compound & symmetry & functional & plasma frequency [eV] & rms Fermi velocity [×10⁵ m/s] & resistivity times mean free path [×10⁻¹⁶ Ω m²] & lowest plasma frequency [eV] & highest plasma frequency [eV] & resistivity times mean free path along best axis [×10⁻¹⁶ Ω m²] \\
\hline
BiCoLa₄Sb & Cmcm & r2SCAN+rVV10 & 2.41 & 3.14 & 29.8 & 2.37 & 2.47 & 26.8 \\
In₆Mg₆Sr & Immm & r²SCAN & 4.70 & 8.07 & 19.1 & 4.01 & 5.10 & 16.3 \\
NbZrGe & I4/mmm & r²SCAN & 4.49 & 5.58 & 14.5 & 3.55 & 4.89 & 12.8 \\
AlCuPd₄ & Cmmm & r²SCAN & 5.82 & 7.51 & 11.5 & 5.18 & 6.39 & 10.0 \\